Computed values

With r²SCAN+rVV10, we obtain for As1 O6 Sc3 (R3̄) a unit cell volume (hexagonal axes) of 783.6 Å³ and a number of formula units Z of 6.
With LDA, we obtain for Ca1 Ga5 (P6̄m2) a unit cell volume (Z = 1) of 118.5 Å³ and a volume per atom of 19.76 Å³.
With r²SCAN+U, we obtain for La11 O36 V12 (P1) a unit cell volume of 714.5 Å³ and a number of atoms in the cell of 59.
Calculations on Co1 Fe7 (I4/mmm) with MEAM (force field) yield a unit cell volume of 186.8 Å³ and a number of atoms in the cell of 16.
Calculations on H1 Na2 P1 (I4mm) with PET-OMAD-S (machine-learned potential) yield a unit cell volume (8 atoms) of 160.5 Å³.
Calculations on Cd1 Cu2 Gd1 Mg4 (Immm) with r2SCAN yield a unit cell volume of 325.3 Å³ and a number of atoms in the cell of 16.
Calculations on SrOs2O6 (C2/m) with r2SCAN yield a unit cell volume of 245.3 Å³ and a number of atoms in the cell of 18.
With PBE+D3(BJ), we obtain for Be4I5Br3 (P1) a unit cell volume of 373.6 Å³, a number of formula units Z of 1 and a volume per atom of 31.13 Å³.
Calculations on TaNb2Ge6 (C222) with HSE06 yield a unit cell volume (18 atoms) of 287.3 Å³.
Calculations on Al12 Si1 (Im3̄) with r²SCAN+D3(BJ) yield a unit cell volume (26 atoms) of 421.5 Å³.
With r2SCAN, we obtain for Bi1 Rh1 Sc1 (Pnma) a unit cell volume of 246.6 Å³, a number of atoms in the cell of 12 and a volume per atom of 20.55 Å³.
With PBE+U, we obtain for K5 Mn3 O6 (I4̄2d) a unit cell volume of 1082 Å³, a number of atoms in the cell of 56 and a volume per atom of 19.33 Å³.
With r2SCAN, we obtain for Al1 Ir2 Sm2 (Immm) a unit cell volume (Z = 2) of 209.7 Å³.
With LDA, we obtain for Ag1 Hg1 Li1 S3 Sn1 Te1 (P1) a unit cell volume (8 atoms) of 195.2 Å³.
With r2SCAN, we obtain for Al4 Ca2 O9 Sr1 (R32) a unit cell volume (hexagonal axes, 48 atoms) of 507.8 Å³.
With HSE06, we obtain for Cr1 V1 (C2/c) a unit cell volume (Z = 4) of 95.92 Å³.
Calculations on As1 Bi1 Ga2 (P4̄m2) with PBE+D3(BJ) yield a unit cell volume of 109.3 Å³, a number of formula units Z of 1 and a volume per atom of 27.33 Å³.
With r²SCAN+rVV10, we obtain for cadmium silicon diphosphide chalcopyrite a unit cell volume of 336.2 Å³ and a number of atoms in the cell of 16.
Calculations on N4 Nb1 Ta3 (Pmm2) with PBE yield a unit cell volume of 87.34 Å³, a number of formula units Z of 1 and a volume per atom of 10.92 Å³.
With PBEsol, we obtain for RbCu3O2 (P-3m1) a unit cell volume of 115.3 Å³ and a number of formula units Z of 1.
With PBEsol, we obtain for Al1 Ga1 N4 Sc1 Y1 (Cm) a unit cell volume of 182.0 Å³, a number of formula units Z of 2 and a volume per atom of 11.38 Å³.
With r²SCAN+U+rVV10, we obtain for Cl5 Cs2 Mo1 O1 (Cmcm) a unit cell volume of 1006 Å³ and a number of formula units Z of 4.
Calculations on CaY2HfTe6 (C2/m) with r²SCAN+rVV10 yield a unit cell volume (Z = 4) of 1350 Å³ and a volume per atom of 33.75 Å³.
With rev-vdW-DF2, we obtain for Bi1 Ge2 S5 Sb1 (P3m1) a unit cell volume of 206.0 Å³ and a number of formula units Z of 1.